Crystal	Symmetry	Method	Remark	Pugh ratio (K/G)	Longitudinal elastic wave velocity (vl) [km s⁻¹]	Shear wave velocity [km s⁻¹]	vm [km s⁻¹]	Debye temperature (ΘD) [K]	Minimum phonon thermal conductivity [W/m·K]	lab value
Y2In3Si2	C2/m	r2SCAN	metallic, and in good metals electrons carry most of the heat	1.64	4.62	2.68	2.97	314	0.70	-
Ag2HgSiS4	Pmn21	r2SCAN	-	3.86	3.91	1.72	1.94	205	0.51	-
Ca2Mg2In2N	I41/amd	r2SCAN	metallic, and in good metals electrons carry most of the heat	1.35	5.20	3.17	3.50	375	0.83	-
Sc-Mg-Zr compound Sc8MgZr2	C2/m	r2SCAN	metallic, and in good metals electrons carry most of the heat	2.04	5.21	2.83	3.16	324	0.72	-
Ca-La-Au compound Ca2LaAu6	P6/mmm	r2SCAN	metallic, and in good metals electrons carry most of the heat	4.94	2.86	1.14	1.29	135	0.35	-
Sc-Hf-Co-Ru compound ScHfCoRu	P4mm	r2SCAN	metallic, and in good metals electrons carry most of the heat	1.75	5.15	2.93	3.26	383	0.96	-
rubidium potassium rhodium chloride Rb2KRhCl6	P-3m1	r2SCAN+rVV10	-	1.52	2.80	1.66	1.84	173	0.34	-
C5H11Cl2N3	P2_1	r2SCAN+rVV10	-	2.42	4.15	2.15	2.40	335	1.0	-
Cu3AsSe4	Pmn21	r2SCAN	-	2.43	4.32	2.22	2.49	267	0.63	Cu3AsSe4 (I-42m): longitudinal speed of sound = 3.5 km/s (298 K, ultrasound), transverse speed of sound = 2.1 km/s (298 K, ultrasound); Cu3AsSe4 (sphalerite, F-43m): Debye temperature = 169 K
BiMn2O2(AsO4)	Pnma	r2SCAN+U	-	2.64	4.81	2.41	2.71	335	0.92	-
Sr-In-Sn compound Sr2InSn	Fm-3m	r2SCAN	metallic, and in good metals electrons carry most of the heat	2.32	3.16	1.65	1.85	171	0.35	-
Mn3Cr2Ge3O12	Ia-3d	r2SCAN+U	-	2.22	6.84	3.63	4.05	544	1.6	-
Ir-Pd compound IrPd	Pmmn	r2SCAN	metallic, and in good metals electrons carry most of the heat	2.24	4.99	2.64	2.95	360	0.96	-
Li4(BH4)(NH2)3	I2_13	r2SCAN	-	1.93	6.19	3.43	3.82	569	1.8	-
Nb10Si3B3	Fmm2	r2SCAN	metallic, and in good metals electrons carry most of the heat	1.44	7.62	4.58	5.06	615	1.6	-
antifluorite dirubidium oxide	Fm-3m	r2SCAN+rVV10	-	2.60	3.32	1.67	1.87	191	0.43	-
Sr-Mg-In compound SrMg4In8	I4/mmm	r2SCAN	metallic, and in good metals electrons carry most of the heat	3.07	3.29	1.57	1.76	179	0.42	-
Ag-Zn-Al compound AgZnAl	P3m1	r2SCAN	-	2.88	4.54	2.21	2.48	295	0.79	-
indium antimonate (InSbO4)	I4_1md	r2SCAN	-	2.50	6.50	3.32	3.72	480	1.4	-
Ca2IrPt3Al4	P-4m2	r2SCAN	metallic, and in good metals electrons carry most of the heat	2.99	4.48	2.15	2.42	273	0.70	-
Ru5CuGa6	Immm	r2SCAN	metallic, and in good metals electrons carry most of the heat	2.22	5.71	3.03	3.39	424	1.2	-
ordered BaIn2.5Ga1.5	P-4m2	r2SCAN	metallic, and in good metals electrons carry most of the heat	2.02	3.38	1.84	2.06	204	0.43	-
NbMnGe	Pnma	r2SCAN	metallic, and in good metals electrons carry most of the heat	1.49	5.72	3.41	3.77	455	1.1	-
Cu-Ag-Zn compound Cu4AgZn8	I4/mmm	r2SCAN	metallic, and in good metals electrons carry most of the heat	2.10	4.66	2.52	2.81	350	0.94	-
scandium zirconium phosphide ScZr4P5	I4/mmm	r2SCAN	metallic, and in good metals electrons carry most of the heat	1.66	6.92	4.00	4.44	499	1.2	-
ZrP2Se6	P42/m	r2SCAN+rVV10	-	1.71	3.23	1.85	2.05	204	0.43	-
Nd3B2N4	Immm	r2SCAN	metallic, and in good metals electrons carry most of the heat	1.65	6.38	3.69	4.10	513	1.4	-
HfTiAu6	Pmm2	r2SCAN	metallic, and in good metals electrons carry most of the heat	3.13	3.74	1.77	1.99	229	0.60	-
Sc-Ru compound Sc5Ru2	C2/c	r2SCAN	metallic, and in good metals electrons carry most of the heat	3.05	4.87	2.33	2.62	283	0.70	-
Ba-Ag-In compound Ba6Ag2In	Immm	r2SCAN	metallic, and in good metals electrons carry most of the heat	1.66	2.41	1.39	1.54	130	0.23	-
Sc-Mg-Zn compound Sc6Mg5Zn	Cmmm	r2SCAN	metallic, and in good metals electrons carry most of the heat	1.76	5.84	3.32	3.69	390	0.87	-
Ho2Si4CN6	P21/c	r2SCAN	-	1.65	7.44	4.30	4.78	629	1.7	-